Simulation summary

Compound, Symmetry, System, Method, Remark, Result
cubic rhenium(VI) oxide, -, -, DFT (r2SCAN), -, total magnetic moment per atom 0.00 Bohr magnetons per atom
MnO6PaSr2, I4/mmm, -, r²SCAN+U, -, electron effective mass in the ab plane 1.6 m₀
AlAs2Ga5P4, P3m1, -2% [11-20] uniaxial strain, GFN1-xTB (tight binding), without LO-TO splitting, highest optical phonon frequency at Γ 386 cm⁻¹
In0.75Al0.25As/In0.8125Ga0.1875As on In0.8125Ga0.1875As(001), -, -, HSE06 with spin–orbit coupling, -, conduction band step from In0.75Al0.25As to In0.8125Ga0.1875As -0.302 eV; valence band step from In0.8125Ga0.1875As to In0.75Al0.25As -0.116 eV; calculated energy gap of In0.75Al0.25As 0.814 eV; calculated energy gap of In0.8125Ga0.1875As 0.396 eV
Mo9Ta2, C2/m, -, DFT (r2SCAN), -, modulus of rigidity (G) 119 GPa; Young's modulus E 311 GPa; Poisson ratio 0.30; theoretical density 11.6 g/cm^3; bulk modulus B 262 GPa; universal elastic anisotropy index 0.26
CuSO4·H2O, P-1, at 300 K, DFT (r2SCAN), -, lattice thermal conductivity along the b axis 2.1 W/m·K; lattice thermal conductivity along [001] 2.1 W/m·K
AsMgSbSn, R3m, -, PET-OMat-S (machine-learned potential), -, G_H 15.68 GPa; E_VRH 40.86 GPa; c11 70.41 GPa; c12 30.48 GPa; c13 15.36 GPa; c33 54.44 GPa
Zn2(BO3)(OH), P21, -, DFT (r2SCAN), -, "constant-volume specific heat (Cv, 298 K) 0.606 J/g·K"
AgCuHfSe3, Cmcm, -, DFT (r2SCAN), -, zz component of the Hf electric-field-gradient tensor in its principal axis system 11.7 ×10²¹ V/m²; quadrupole asymmetry parameter for hafnium 0.25; Hf quadrupolar coupling magnitude 950 MHz; position of the highest-frequency peak in the hafnium NQR spectrum 202 MHz
Mo2S6Ti, Cm, "2D sheet, N = 2 layers", MS-PBEl, -, E_vac − E_VBM 6.04 eV
Sb2OSe2, C2/m, -, r²SCAN and r²SCAN+rVV10, -, electronic part of the relative permittivity (ε_el) 10.0; lattice contribution to the permittivity ε_latt 51.2; optical index n 3.17; optical anisotropy Δn 0.674; optical reflectivity at photon energies below E_g 0.270; electronic contribution to the polarizability 21.4 Å³ per formula unit
Hf6RuZn, I4/mmm, -, DFT (r2SCAN), -, interband contribution to ε_2 at 0.5 eV 85; interband contribution to ε_2 at 0.75 eV 64; interband contribution to ε_2 at 1 eV 48; interband contribution to ε_2 at 1.25 eV 33; interband contribution to ε_2 at 1.5 eV 25; interband contribution to ε_2 at 2 eV 25
AgCl8H2Pb, P-1, -, hybrid DFT (HSE06), -, calculated band gap E_g 1.69 eV
RuSi2Zr, R-3m, using the ZrCoSi2 cell parameters, DFT-LDA, -, DOS near E_F (about ±0.2 eV) 0.445 states/eV per atom; mean Fermi velocity ⟨v_F⟩ 4.222 10⁵ m/s
ScAsO4·H2O, P-1, -, DFT (r2SCAN), -, As quadrupolar coupling magnitude 22.0 MHz; position of the highest-frequency peak in the arsenic NQR spectrum 11.7 MHz
SrAgZnSi2, I-4m2, -, DFT (r2SCAN), -, B_0 76 GPa
La2Zr2O5Te2, I4/mmm, -, DFT-LDA, doubtful: it includes the strain energy of another functional's geometry, formation energy from the elements -3.13 eV/atom
SrLa2Sc2O7, I4/mmm, -, DFT (r2SCAN), -, hole effective mass in the ab plane 4.1 m₀; hole effective mass along c 1.7 m₀
Ti2Zr, P6/mmm, (20-21) face, DFT (r2SCAN), -, specific surface energy 1.85 J/m^2
F8Fe2Mn, I-42m, "(1 0 1) face, 8.7 Å thick layer", BEEF-vdW, not the ground state, work function 7.63 eV
K3BiNi2O6, C2/m, -, hybrid DFT (HSE06), -, calculated minimum direct energy gap 2.84 eV; calculated fundamental gap including spin–orbit effects 2.84 eV
diantimony triselenide, P21/c, "(0 2 1) face, top layer 2 Se, then Sb", r²SCAN+rVV10, -, "Se surface-atom displacement along the outward normal, referenced to the slab center -0.02 angstrom"
CaFe2Si2, I4/mmm, -1% [100] uniaxial strain, SCAN+rVV10, -, volume 15.2 Å3/atom
BiLaO3, R3c, free holes, r²SCAN with spin–orbit coupling, -, maximum PF/τ at 300 K 15 ×10¹⁰ W/(m K² s); maximum PF/τ at 600 K 18 ×10¹⁰ W/(m K² s); maximum PF/τ at 900 K 15 ×10¹⁰ W/(m K² s)